We ran PBEsol+DMFT on intermetallic CoNi₃Cu₄ (R3m) and found that its electronic specific-heat coefficient γ is 71.136 mJ/(mol K²).

When Pd (Fm-3m) is calculated with PBEsol+DMFT, the electronic specific-heat coefficient γ is 6.929 mJ/(mol K²). In experiments on it, the Sommerfeld coefficient is 9.4 mJ/(mol K²).

When Zr₃NbCN₂ (Imm2) is calculated with PBEsol+DMFT, the electronic specific-heat coefficient γ is 7.686 mJ/(mol K²).

We ran PBEsol+DMFT on intermetallic Nb₂MnIn (P4/mmm) (-1.5% biaxial strain in the (001) plane, other dimensions held) and found that its electronic specific-heat coefficient γ is 9.920 mJ/(mol K²).

We ran PBEsol+DMFT on intermetallic PtPdCo₃Ni (R3m) and found that its electronic specific-heat coefficient γ is 155.10 mJ/(mol K²).

We ran PBEsol+DMFT on Ir3Rh (Pm-3m) and found that its electronic specific-heat coefficient γ is 9.404 mJ/(mol K²).

When titanium zirconium molybdenum carbide (Ti₂ZrMoC₄) (R3m) is calculated with PBEsol+DMFT, the electronic specific-heat coefficient γ is 5.064 mJ/(mol K²).

We ran PBEsol+DMFT on HfV₃CN₂ (Imm2) and found that its electronic specific-heat coefficient γ is 16.975 mJ/(mol K²).

When intermetallic Co₂PtNi (I4/mmm) (-2% biaxial strain in the (100) plane) is calculated with PBEsol+DMFT, the electronic specific-heat coefficient γ is 72.48 mJ/(mol K²).

When a (110) surface slab of intermetallic WNi₂ (about 11 Å thick ({111} on the underlying cubic axes), with Co for the outermost Ni) is calculated with PBEsol+DMFT, the electronic specific-heat coefficient γ is 9.258 mJ/(mol K²).

When iron gallium silicide (Fe₂Ga₂Si) (C2/m) is calculated with PBEsol+DMFT (remark: doubtful: the result may owe much to the strain of another method's geometry), the electronic specific-heat coefficient γ is 14.180 mJ/(mol K²).

We ran PBEsol+DMFT on intermetallic Hf₂MoIn (P4/mmm) and found that its electronic specific-heat coefficient γ is 5.668 mJ/(mol K²).

When intermetallic Hf₄Mn (I4/m) is calculated with PBEsol+DMFT, the electronic specific-heat coefficient γ is 11.685 mJ/(mol K²).

When intermetallic LaNi₂Ga₂ (I4/mmm) is calculated with PBEsol+DMFT, the electronic specific-heat coefficient γ is 13.205 mJ/(mol K²).

We ran PBEsol+DMFT on VPt3 (P63/mmc) and found that its electronic specific-heat coefficient γ is 23.040 mJ/(mol K²).

When TaWMo2Co12 (P-6m2) is calculated with PBEsol+DMFT, the electronic specific-heat coefficient γ is 80.62 mJ/(mol K²).

We ran PBEsol+DMFT on molybdenum tungsten aluminum oxide (Mo₂WAl₃O₁₂) (C2/m) and found that its electronic specific-heat coefficient γ is 25.58 mJ/(mol K²).

We ran PBEsol+DMFT on intermetallic Pt₄NiCu₅ (P4/mmm) (+1% biaxial strain in the (001) plane) and found that its electronic specific-heat coefficient γ is 27.78 mJ/(mol K²).

When intermetallic Co₂PtNi₆ (C2/m) is calculated with PBEsol+DMFT, the electronic specific-heat coefficient γ is 173.25 mJ/(mol K²).

When hcp niobium (Nb) (P6₃/mmc) is calculated with PBEsol+DMFT, the electronic specific-heat coefficient γ is 3.778 mJ/(mol K²). Experiment gives Nb (bcc, Im-3m) a Sommerfeld coefficient of 7.79 mJ/(mol K²).

When Ta₂NbAsP₂ (Amm2) is calculated with PBEsol+DMFT, the electronic specific-heat coefficient γ is 2.592 mJ/(mol K²).

We ran PBEsol+DMFT on intermetallic Sc₃Pd₂Ag (P4/mmm) and found that its electronic specific-heat coefficient γ is 10.404 mJ/(mol K²).

We ran PBEsol+DMFT on titanium vanadium oxide (TiVO₄) (Pmn2₁) (on the lattice of VWO4) and found that its electronic specific-heat coefficient γ is 30.492 mJ/(mol K²).

We ran PBEsol+DMFT on intermetallic NiCu₂Al₃ (P3̄m1) and found that its electronic specific-heat coefficient γ is 2.700 mJ/(mol K²).